SOGGA predicts that MoTaNbC3 (space group P4mm, #99) has a unit-cell volume (12 atoms) of 127.7 Å³.
r2SCAN predicts that KMgSbCl6 (space group P312) has a volume of the unit cell of 267.4 Å³ and a number of formula units Z of 1.
PET-OMat-S (machine-learned potential) gives D03 Mn3Si a unit-cell volume of 177.4 Å³ and a number of formula units Z of 4.
LDA predicts that RbGaBiH (space group P3m1, #156) has a volume of the unit cell of 102.5 Å³ and a number of atoms in the cell of 4.
PBE predicts that NiRhAsBi (space group P3m1) has a unit-cell volume (Z = 1) of 72.83 Å³ and a volume per atom of 18.21 Å³.
AM05 predicts that RhZn (space group Pm-3m, #221) has a cell volume (2 atoms) of 26.22 Å³.
OFR2 gives Si3As4 (space group Fd-3m, #227) a unit cell volume of 1106 Å³ and a number of formula units Z of 8.
PW91 gives rutile-type OsO2 a volume of the unit cell (Z = 2) of 65.42 Å³ and a volume per atom of 10.90 Å³.